Computed values

Calculations on the nickel titanium oxide NiTi2O5 (space group C2/c) (calculated at 300 K) with r2SCAN+U yield a phonon frequency below which 50% of the heat is carried for a grain size of 100 nm of 107 cm^-1 and a phonon frequency below which 90% of the heat is carried for a grain size of 100 nm of 269 cm^-1.
Calculations on the praseodymium holmium sulfide PrHo3S6 (space group P21/m) (calculated at 300 K) with r2SCAN meta-GGA yield a phonon frequency below which 50% of the heat is carried for a grain size of 100 nm of 58 cm^-1 and a phonon frequency below which 90% of the heat is carried for a grain size of 100 nm of 114 cm^-1.
Calculations on O3-NaCoO2 (space group R-3m) (calculated at 600 K) with r2SCAN+U yield a phonon frequency below which 50% of the heat is carried for a grain size of 100 nm of 180 cm^-1 and a phonon frequency below which 90% of the heat is carried for a grain size of 100 nm of 361 cm^-1.
With r2SCAN meta-GGA, we obtain for ordered In0.5Al0.5O (space group R-3m) (calculated at 300 K) (remark: These force constants put the top of the spectrum at 704 cm⁻¹, where frozen waves give 798, so the fit is doubtful) a phonon frequency below which 50% of the heat is carried for a grain size of 100 nm of 166 cm^-1 and a phonon frequency below which 90% of the heat is carried for a grain size of 100 nm of 394 cm^-1.
Calculations on MgB12C2 (space group C2/c) (calculated at 600 K) with r2SCAN meta-GGA yield a phonon frequency below which 50% of the heat is carried for a grain size of 100 nm of 276 cm^-1 and a phonon frequency below which 90% of the heat is carried for a grain size of 100 nm of 599 cm^-1.
Calculations on ordered CuGaTe1.5Se0.5 (space group C2) (calculated at 600 K) with r2SCAN+rVV10 yield a phonon frequency below which 50% of the heat is carried for a grain size of 100 nm of 45 cm^-1 and a phonon frequency below which 90% of the heat is carried for a grain size of 100 nm of 93 cm^-1.
Calculations on melilite-type Eu2MgSi2O7 (calculated at 600 K) with r2SCAN meta-GGA yield a phonon frequency below which 50% of the heat is carried for a grain size of 100 nm of 52 cm^-1 and a phonon frequency below which 90% of the heat is carried for a grain size of 100 nm of 497 cm^-1.
Calculations on Y3InO6 (space group Cmc21) (at 600 K) with r2SCAN meta-GGA yield a phonon frequency below which 50% of the heat is carried for a grain size of 100 nm of 82 cm^-1 and a phonon frequency below which 90% of the heat is carried for a grain size of 100 nm of 284 cm^-1.
Calculations on NbSe2Cl2 (space group P-1) (calculated at 600 K) with r2SCAN+rVV10 yield a phonon frequency below which 50% of the heat is carried for a grain size of 100 nm of 45 cm^-1 and a phonon frequency below which 90% of the heat is carried for a grain size of 100 nm of 87 cm^-1.
Calculations on the manganese gallium selenide MnGa2Se4 (space group I-4) (calculated at 600 K) with r2SCAN meta-GGA yield a phonon frequency below which 50% of the heat is carried for a grain size of 100 nm of 44 cm^-1 and a phonon frequency below which 90% of the heat is carried for a grain size of 100 nm of 87 cm^-1.
With r2SCAN meta-GGA, we obtain for distorted inverse spinel LiCuVO4 (calculated at 300 K) a phonon frequency below which 50% of the heat is carried for a grain size of 100 nm of 111 cm^-1 and a phonon frequency below which 90% of the heat is carried for a grain size of 100 nm of 427 cm^-1.
Calculations on Cs2NiFe(CN)6 (space group Fm-3m) (calculated at 300 K) with r2SCAN meta-GGA yield a phonon frequency below which 50% of the heat is carried for a grain size of 100 nm of 100 cm^-1.
Calculations on Ca3Se2S (space group P-3m1) (calculated at 300 K) with r2SCAN+rVV10 yield a phonon frequency below which 50% of the heat is carried for a grain size of 100 nm of 98 cm^-1 and a phonon frequency below which 90% of the heat is carried for a grain size of 100 nm of 177 cm^-1.
With r2SCAN meta-GGA, we obtain for Ba3MgSb2O9 (space group P63/mmc) (at 300 K) a phonon frequency below which 50% of the heat is carried for a grain size of 100 nm of 71 cm^-1 and a phonon frequency below which 90% of the heat is carried for a grain size of 100 nm of 271 cm^-1.
With r2SCAN+U, we obtain for the magnesium manganese titanium oxide MgMnTi2O6 (space group R3) (calculated at 300 K) a phonon frequency below which 50% of the heat is carried for a grain size of 100 nm of 103 cm^-1 and a phonon frequency below which 90% of the heat is carried for a grain size of 100 nm of 287 cm^-1.
Calculations on defect stannite ZnGa2Se4 (space group I-42m) (at 600 K) with r2SCAN meta-GGA yield a phonon frequency below which 50% of the heat is carried for a grain size of 100 nm of 52 cm^-1 and a phonon frequency below which 90% of the heat is carried for a grain size of 100 nm of 97 cm^-1.
Calculations on the magnesium nickel niobium oxide Mg2NiNb2O8 (space group C2/c) (calculated at 300 K) with r2SCAN+U yield a phonon frequency below which 50% of the heat is carried for a grain size of 100 nm of 90 cm^-1 and a phonon frequency below which 90% of the heat is carried for a grain size of 100 nm of 307 cm^-1.
Calculations on SrYAgTe2Se (space group Cmcm) (calculated at 300 K) with r2SCAN+rVV10 yield a phonon frequency below which 50% of the heat is carried for a grain size of 100 nm of 41 cm^-1 and a phonon frequency below which 90% of the heat is carried for a grain size of 100 nm of 110 cm^-1.
With r2SCAN meta-GGA, we obtain for the barium iridium tantalum oxide Ba2IrTaO6 (space group Fm-3m) (calculated at 300 K) a phonon frequency below which 50% of the heat is carried for a grain size of 100 nm of 124 cm^-1 and a phonon frequency below which 90% of the heat is carried for a grain size of 100 nm of 315 cm^-1.
With r2SCAN meta-GGA, we obtain for BaWTeO5F2 (space group P21/c) (at 300 K) a phonon frequency below which 50% of the heat is carried for a grain size of 100 nm of 43 cm^-1 and a phonon frequency below which 90% of the heat is carried for a grain size of 100 nm of 390 cm^-1.
Calculations on the lanthanum hafnium oxide La2HfO5 (space group Pnma) (calculated at 300 K) with r2SCAN meta-GGA yield a phonon frequency below which 50% of the heat is carried for a grain size of 100 nm of 69 cm^-1 and a phonon frequency below which 90% of the heat is carried for a grain size of 100 nm of 172 cm^-1.
Calculations on NbO(PO4) (space group Pna21) (calculated at 300 K) with r2SCAN meta-GGA yield a phonon frequency below which 90% of the heat is carried for a grain size of 100 nm of 622 cm^-1.
With r2SCAN+U, we obtain for Zn2Mn3O8 (space group C2/m) (at 300 K) a phonon frequency below which 50% of the heat is carried for a grain size of 100 nm of 91 cm^-1 and a phonon frequency below which 90% of the heat is carried for a grain size of 100 nm of 304 cm^-1.
Calculations on the nickel platinum hafnium oxide NiPtHfO6 (space group P42nm) (calculated at 600 K) with r2SCAN+U yield a phonon frequency below which 50% of the heat is carried for a grain size of 100 nm of 71 cm^-1 and a phonon frequency below which 90% of the heat is carried for a grain size of 100 nm of 201 cm^-1.